First-principles data

formula & space group & functional & remark & result & expt. \\
\hline
HgSiF6 & R-3 & DFT-r2SCAN & - & density 5.709 g/cm^3; avg. NN distance rNN 1.772 Å; unit-cell edge length a 5.005 Å; lattice constant c 13.78 Å; average distance from the Si site to its 6 nearest neighbors 1.694 Å & - \\
CsPd₂Se₂ & I4/mmm & DFT-r2SCAN & - & density 6.41 g/cm^3; decomposition energy ΔEd (compound minus competing phases) 207 meV/atom; atomisation energy per atom 3.36 eV atom⁻¹; electronic density of states at the Fermi level N(EF) 0.98 per eV per atom & - \\
In₃HfF₇ & Cm & DFT-r2SCAN & - & density 4.97 g/cm^3 & - \\
SnP2Se3S3 & R3 & r2SCAN+rVV10 & - & density 3.87 g/cm^3; decomposition energy ΔEd (compound minus competing phases) 8 meV/atom; atomisation energy per atom 3.39 eV atom⁻¹ & - \\
HoTiGe & P4/nmm & DFT (LDA) & - & density 8.15 g/cm^3; decomposition energy ΔEd (compound minus competing phases) -16 meV/atom; electronic density of states at the Fermi level N(EF) 0.97 per eV per atom & - \\
LaScAs & P4/nmm & r2SCAN+rVV10 & - & density 5.78 g/cm^3 & - \\
Fe₆Al₉Ge & P4mm & DFT-r2SCAN & - & density 5.38 g/cm^3; decomposition energy ΔEd (compound minus competing phases) 56 meV/atom; atomisation energy per atom 4.19 eV atom⁻¹; electronic density of states at the Fermi level N(EF) 0.27 per eV per atom & - \\
a-Se₅₂As₄₂Sb₆ & - & r2SCAN+rVV10 & a learned potential made the glass & density 4.55 g/cm^3 & - \\
Nb₂CP MAX phase & - & DFT-PBEsol & - & density 7.13 g/cm^3; decomposition energy ΔEd (compound minus competing phases) 7 meV/atom; electronic density of states at the Fermi level N(EF) 0.33 per eV per atom & density = 7.09 g/cm³ (theoretical density from lattice parameters) \\
Ti₆GaSn & Amm2 & DFT-r2SCAN & - & density 5.72 g/cm^3 & - \\
La₂Ni₃ZnAs₄ & P4̄m2 & DFT-r2SCAN & - & density 7.70 g/cm^3 & - \\
DyRuBeB & P2₁2₁2₁ & DFT-r2SCAN & - & density 8.88 g/cm^3; decomposition energy ΔEd (compound minus competing phases) 27 meV/atom; electronic density of states at the Fermi level N(EF) 0.06 per eV per atom & - \\